Calculated properties

With GGA-PBEsol, we obtain for Sn₂PbSiO₈ in C2/m a lowest zone-center optical phonon frequency (negative if imaginary) of 87.85 cm⁻¹, an average linear CTE at 300 K of 5.614 10⁻⁶/K, an overall Grueneisen parameter (T = 300 K) of 1.115, a constant-pressure heat capacity at 300 K of 222.0 J/(mol K) and an entropy at 298.15 K of 212.9 J/(mol K). With r²SCAN, we obtain for Ni₃In with 2/6 substitution of In atoms by Al a volumetric change from elements to compound of -10.9 %, an enthalpy of formation from the elements of -0.159 eV/atom and an energy above competing phases of 0.057 eV/atom. With PBEsol+DMFT, we obtain for MgLaNi2As2 in P-3m1 an electronic specific heat coefficient Cel/T of 8.496 mJ/(mol K²). Calculations on Sr₂LaCu₃O₇ in Pmmm with r²SCAN yield an energy above the hull (EAH) of 29 meV atom⁻¹, a crystal binding energy relative to isolated atoms of 5.04 eV per atom, a density of states at the Fermi level of 0.19 per eV per atom, a bare electronic specific heat coefficient γ of 5.7 mJ/(mol K²) and a density of 6.07 g cm⁻³. Calculations on CoPtH₆ in R3̄ with PBEsol+DMFT yield an electronic specific heat coefficient Cel/T of 15.648 mJ/(mol K²). Calculations on Pd₃Au₄Zn₂ in Immm with r²SCAN yield an energy above the hull (EAH) of 90 meV atom⁻¹, a crystal binding energy relative to isolated atoms of 3.44 eV per atom, a density of states at the Fermi level of 0.30 per eV per atom, a bare electronic specific heat coefficient γ of 6.39 mJ/(mol K²), a density of 14.17 g cm⁻³ and an energy of formation including the spin-orbit interaction of -0.232 eV per atom. Calculations on ordered Cu₃Sn₀.₅Ge₀.₅ in P6̄m2 with r²SCAN yield an energy above the hull (EAH) of 43 meV atom⁻¹, a crystal binding energy relative to isolated atoms of 3.77 eV per atom, a density of states at the Fermi level of 0.25 per eV per atom, a bare electronic specific heat coefficient γ of 2.36 mJ/(mol K²), a density of 8.97 g cm⁻³ and an energy of formation including the spin-orbit interaction of 0.044 eV per atom. Calculations on VP in I41md with PBEsol+DMFT yield an electronic specific heat coefficient Cel/T of 0.614 mJ/(mol K²). Calculations on SmBe₂ScS₅ in Cm with PET-OMat, harmonic, at constant volume, on a structure that the potential relaxed and DFT didn't yield a constant-volume heat capacity CV at 298 K (MLIP, harmonic approximation) of 189.0 J/(mol K). With r²SCAN, we obtain for G-phase V₆Ni₁₆Si₇ an energy above the hull (EAH) of 0.0 meV atom⁻¹, a crystal binding energy relative to isolated atoms of 5.16 eV per atom, a density of states at the Fermi level of 0.64 per eV per atom, a bare electronic specific heat coefficient γ of 43.8 mJ/(mol K²) and a density of 7.20 g cm⁻³. Calculations on La₄BiTe₃ in I4/mmm with r2SCAN+rVV10 yield an energy above the hull (EAH) of 0.0 meV atom⁻¹, a crystal binding energy relative to isolated atoms of 5.09 eV per atom, a density of states at the Fermi level of 0.57 per eV per atom, a bare electronic specific heat coefficient γ of 10.80 mJ/(mol K²), a density of 6.93 g cm⁻³ and an energy of formation including the spin-orbit interaction of -1.711 eV per atom. Calculations on Sr₄P₂O in Cmce with r2SCAN+rVV10 yield an entropy of lattice vibrations at 50 K of 35.7 J/(mol K), an entropy of lattice vibrations at 100 K of 97.3 J/(mol K), an entropy of lattice vibrations at 200 K of 191.1 J/(mol K), an entropy of lattice vibrations at 298 K of 254.1 J/(mol K), an entropy of lattice vibrations at 600 K of 371.7 J/(mol K) and an entropy of lattice vibrations at 1000 K of 459.9 J/(mol K). Calculations on Ca5VN5 in Pbcm with r²SCAN yield a constant-volume heat capacity (Cv, 50 K) of 25 J/(mol K), a constant-volume heat capacity (Cv, 100 K) of 90 J/(mol K), a constant-volume heat capacity (Cv, 200 K) of 177 J/(mol K), a constant-volume heat capacity (Cv, 298 K) of 218 J/(mol K), a constant-volume heat capacity (Cv, 600 K) of 257 J/(mol K) and a constant-volume heat capacity (Cv, 1000 K) of 267 J/(mol K). With r²SCAN, we obtain for Pb in Im3̄m an energy above the hull (EAH) of 42 meV atom⁻¹, a crystal binding energy relative to isolated atoms of 2.78 eV per atom, a density of states at the Fermi level of 0.58 per eV per atom, a bare electronic specific heat coefficient γ of 1.36 mJ/(mol K²), a density of 11.11 g cm⁻³ and an energy of formation including the spin-orbit interaction of 0.025 eV per atom. Experiment gives Pb (Fm-3m) a cohesive energy of 2.03 eV per atom (298 K) and a density of 11.34 g/cm³ (cast). Experiment gives Pb (α, A1, Fm-3m) a Sommerfeld coefficient of 3.1 mJ/(mol K²). With r²SCAN, we obtain for Ta₁₂O₂₉(AsO₄) in C2 an energy above the hull (EAH) of 25 meV atom⁻¹, a crystal binding energy relative to isolated atoms of 7.09 eV per atom, a density of states at the Fermi level of 0.17 per eV per atom, a bare electronic specific heat coefficient γ of 18.4 mJ/(mol K²), a density of 7.32 g cm⁻³ and an energy of formation including the spin-orbit interaction of -2.908 eV per atom. Calculations on Ag₃InCl₂F₆ in C2/m with r²SCAN yield an energy above the hull (EAH) of 52 meV atom⁻¹, a crystal binding energy relative to isolated atoms of 3.14 eV per atom, a density of states at the Fermi level of 0.13 per eV per atom, a bare electronic specific heat coefficient γ of 3.8 mJ/(mol K²) and a density of 5.13 g cm⁻³. With r2SCAN+U, we obtain for Mg₂Co₃O₈ in P1̄ a constant-volume heat capacity (Cv, 50 K) of 13 J/(mol K), a constant-volume heat capacity (Cv, 100 K) of 57 J/(mol K), a constant-volume heat capacity (Cv, 200 K) of 160 J/(mol K), a constant-volume heat capacity (Cv, 298 K) of 225 J/(mol K), a constant-volume heat capacity (Cv, 600 K) of 292 J/(mol K) and a constant-volume heat capacity (Cv, 1000 K) of 312 J/(mol K). Calculations on HfZrCB in P4/mmm with PET-OMAD-S (machine-learned potential) yield a lowest zone-center optical phonon frequency (negative if imaginary) of 156.3 cm⁻¹, an average linear CTE at 300 K of 7.897 10⁻⁶/K, a linear thermal expansivity normal to the c-axis at 300 K of 7.285 10⁻⁶/K, a linear expansion coefficient α∥c at 300 K of 9.123 10⁻⁶/K, an overall Grueneisen parameter (T = 300 K) of 1.816 and a constant-pressure heat capacity at 300 K of 78.56 J/(mol K). With r²SCAN, we obtain for ScCrFe in C2/m an energy above the hull (EAH) of 126 meV atom⁻¹, a crystal binding energy relative to isolated atoms of 4.02 eV per atom, a density of states at the Fermi level of 0.66 per eV per atom, a bare electronic specific heat coefficient γ of 4.71 mJ/(mol K²) and a density of 5.35 g cm⁻³. With harmonic phonons (r2SCAN, with PBEsol's Born charges), we obtain for pyrochlore Gd₂Zr₂O₇ an upper-to-lower edge frequency ratio of the lowest phonon band gap (r2SCAN, 1 if no gap) of 1.05, a r2SCAN zero-point vibrational energy of 58.9 meV atom⁻¹, a DFT (r2SCAN) vibrational entropy at T = 298 K of 253 J/(mol K) and a r2SCAN harmonic phonon heat capacity at 298 K of 220 J/(mol K). Calculations on TaW₄MoP₆ in P3m1 with PBEsol+DMFT yield an electronic specific heat coefficient Cel/T of 19.70 mJ/(mol K²). With r2SCAN+rVV10, we obtain for PaSiBr in R3̄m an energy above the hull (EAH) of 8 meV atom⁻¹, a crystal binding energy relative to isolated atoms of 5.40 eV per atom, a density of states at the Fermi level of 0.49 per eV per atom, a bare electronic specific heat coefficient γ of 3.48 mJ/(mol K²), a density of 7.52 g cm⁻³ and an energy of formation including the spin-orbit interaction of -1.010 eV per atom. With r²SCAN, we obtain for BaSrCuO3 in C2/m a constant-volume heat capacity (Cv, 50 K) of 27.6 J/(mol K), a constant-volume heat capacity (Cv, 100 K) of 69.0 J/(mol K), a constant-volume heat capacity (Cv, 200 K) of 113.4 J/(mol K), a constant-volume heat capacity (Cv, 298 K) of 130.8 J/(mol K), a constant-volume heat capacity (Cv, 600 K) of 144.6 J/(mol K) and a constant-volume heat capacity (Cv, 1000 K) of 147.6 J/(mol K). Calculations on CaCuOSe in P4/nmm with PBEsol+DMFT yield an electronic specific heat coefficient Cel/T of 4.924 mJ/(mol K²).